DFT results

r2SCAN+U run on rhombohedral BiNi₂InO₆ in R3 finished: energy above the hull (EAH) = 0.0 meV per atom, volumetric mass density = 7.70 g/cm3, ΔHf (incl. SOC) = -1.299 eV per atom
DFT-r2SCAN run on TaNbO5 in Pnma finished: energy above the hull (EAH) = 89 meV per atom, E_coh per atom = 6.99 eV per atom, volumetric mass density = 4.70 g/cm3, ΔHf (incl. SOC) = -2.900 eV per atom
r2SCAN+U run on trigonal KTlNpCl₆ in P3̄1c finished: energy above the hull (EAH) = 21 meV per atom, volumetric mass density = 3.65 g/cm3
r2SCAN+U run on alluaudite-type NaMn₃(HPO₄)₂(PO₄) finished: energy above the hull (EAH) = 0.0 meV per atom, volumetric mass density = 3.45 g/cm3
r2SCAN+rVV10 run on rhombohedral CH₃O₄PZn in R3̄ finished: energy above the hull (EAH) = 126 meV per atom, E_coh per atom = 4.46 eV per atom, volumetric mass density = 3.13 g/cm3
DFT-r2SCAN run on InGeF7 in P21 finished: energy above the hull (EAH) = 0.0 meV per atom, E_coh per atom = 4.07 eV per atom, volumetric mass density = 4.84 g/cm3
r2SCAN+U run on triclinic BaSrLaWO₆ in P1̄ finished: energy above the hull (EAH) = 78 meV per atom, volumetric mass density = 6.87 g/cm3
r2SCAN+rVV10 run on Ba(SH)I in P63mc finished: energy above the hull (EAH) = 76 meV per atom, E_coh per atom = 3.75 eV per atom, volumetric mass density = 3.73 g/cm3, ΔHf (incl. SOC) = -1.470 eV per atom
r2SCAN+U run on monoclinic KLiPuBr₅ in C2/c finished: energy above the hull (EAH) = 32 meV per atom, volumetric mass density = 4.02 g/cm3
r2SCAN+rVV10 run on rhombohedral Na₃Tl₃GeI₈ in R3̄m finished: energy above the hull (EAH) = 37 meV per atom, E_coh per atom = 2.65 eV per atom, volumetric mass density = 5.06 g/cm3, ΔHf (incl. SOC) = -0.867 eV per atom
r2SCAN+rVV10 run on monoclinic Ga₂SbTe₄Cl₇ in P2₁/c finished: energy above the hull (EAH) = 0.0 meV per atom, E_coh per atom = 2.92 eV per atom, volumetric mass density = 3.92 g/cm3, ΔHf (incl. SOC) = -0.914 eV per atom
DFT-r2SCAN run on CuInHfSe2S in Cmcm finished: energy above the hull (EAH) = 71 meV per atom, E_coh per atom = 4.44 eV per atom, volumetric mass density = 6.79 g/cm3, ΔHf (incl. SOC) = -0.991 eV per atom
r2SCAN+rVV10 run on tetragonal Ba₄BiSbO in I4mm finished: energy above the hull (EAH) = 0.0 meV per atom, E_coh per atom = 4.22 eV per atom, volumetric mass density = 5.80 g/cm3, ΔHf (incl. SOC) = -1.768 eV per atom
r2SCAN+rVV10 run on monoclinic Rb₃Ho₂ErTe₆ in C2/m (remark: 4f levels left out) finished: energy above the hull (EAH) = 0.0 meV per atom, volumetric mass density = 5.81 g/cm3
r2SCAN+U run on monoclinic Ni(BF₄)F in C2/c finished: energy above the hull (EAH) = 0.0 meV per atom, volumetric mass density = 3.37 g/cm3
DFT-r2SCAN run on TaSbO5 in P21/m finished: energy above the hull (EAH) = 155 meV per atom, E_coh per atom = 5.64 eV per atom, volumetric mass density = 5.23 g/cm3, ΔHf (incl. SOC) = -2.107 eV per atom
DFT-r2SCAN run on tetragonal Lu₂MoO₆ in I4̄2m finished: energy above the hull (EAH) = 63 meV per atom, E_coh per atom = 6.58 eV per atom, volumetric mass density = 7.42 g/cm3
DFT-r2SCAN run on trigonal BaMnPtO₆ in P312 finished: energy above the hull (EAH) = 79 meV per atom, E_coh per atom = 4.71 eV per atom, volumetric mass density = 6.19 g/cm3, ΔHf (incl. SOC) = -1.615 eV per atom
r2SCAN+U run on O'3-NaNiO2 in C2/m finished: energy above the hull (EAH) = 0.0 meV per atom, volumetric mass density = 4.80 g/cm3; vs experiment: density 4.72 g/cm³ (monoclinic low-temperature form)
DFT-r2SCAN run on monoclinic Sr₃Ta₂O₈ in C2/c finished: energy above the hull (EAH) = 68 meV per atom, E_coh per atom = 6.63 eV per atom, volumetric mass density = 6.29 g/cm3, ΔHf (incl. SOC) = -3.238 eV per atom
r2SCAN+rVV10 run on rhombohedral KPrTe₂ in R3̄m (remark: 4f levels left out) finished: energy above the hull (EAH) = 0.0 meV per atom, volumetric mass density = 4.83 g/cm3, ΔHf (incl. SOC) = -1.661 eV per atom
DFT-r2SCAN run on β-NaFeO2-type lithium indium disulfide finished: energy above the hull (EAH) = 0.0 meV per atom, E_coh per atom = 3.61 eV per atom, volumetric mass density = 3.37 g/cm3; vs experiment: density 3.54 g/cm³ (orthorhombic)
r2SCAN+U run on cubic molybdenum(IV) oxide (MoO₂) in Fm3̄m finished: energy above the hull (EAH) = 0.0 meV per atom, volumetric mass density = 7.06 g/cm3; vs experiment: MoO2 (distorted rutile, P21/c): density 6.47 g/cm³
r2SCAN+rVV10 run on W2MoSe4S2 in P3m1 finished: energy above the hull (EAH) = 21 meV per atom, E_coh per atom = 5.16 eV per atom, volumetric mass density = 7.64 g/cm3, ΔHf (incl. SOC) = -0.724 eV per atom
r2SCAN+rVV10 run on orthorhombic RbAg₂AsS₄ in I222 finished: energy above the hull (EAH) = 0.0 meV per atom, E_coh per atom = 3.28 eV per atom, volumetric mass density = 4.36 g/cm3
r2SCAN+rVV10 run on RbAlP2Se7 in C2 finished: energy above the hull (EAH) = 2 meV per atom, E_coh per atom = 3.33 eV per atom, volumetric mass density = 3.96 g/cm3
r2SCAN+rVV10 run on GdErO2Br2 in P4mm (remark: 4f levels left out) finished: energy above the hull (EAH) = 5 meV per atom, volumetric mass density = 7.14 g/cm3, total magnetic moment without the Er 4f contribution = 0.00 μB per formula unit
r2SCAN+rVV10 run on Pa2SeCl8 in C2/m finished: energy above the hull (EAH) = 88 meV per atom, E_coh per atom = 4.45 eV per atom, volumetric mass density = 3.68 g/cm3, ΔHf (incl. SOC) = -2.012 eV per atom
r2SCAN+rVV10 run on orthorhombic C₁₈H₄F₁₀O₆ in Aea2 finished: energy above the hull (EAH) = 387 meV per atom, E_coh per atom = 5.28 eV per atom, volumetric mass density = 1.98 g/cm3
DFT-r2SCAN run on RaIr4S8 in C2/m finished: energy above the hull (EAH) = 0.0 meV per atom, E_coh per atom = 4.95 eV per atom, volumetric mass density = 8.53 g/cm3, ΔHf (incl. SOC) = -0.823 eV per atom
r2SCAN+rVV10 run on triclinic C₁₀H₁₀O₄ in P1̄ finished: energy above the hull (EAH) = 276 meV per atom, E_coh per atom = 4.95 eV per atom, volumetric mass density = 1.58 g/cm3
r2SCAN+rVV10 run on C16H18ClNO3 in P-1 finished: energy above the hull (EAH) = 194 meV per atom, E_coh per atom = 4.84 eV per atom, volumetric mass density = 1.39 g/cm3